Within r²SCAN, MgSn3Sb4 (space group Pm-3m) is found to have a line resistivity at 8 nm linewidth and 300 K (square cross-section, r2SCAN) of 57.5 micro-ohm cm.
Within r²SCAN, Ba3Ag3Zn (space group Cmcm, #63) is found to have a line resistivity at 8 nm linewidth and 300 K (square cross-section, r2SCAN) of 151.0 micro-ohm cm.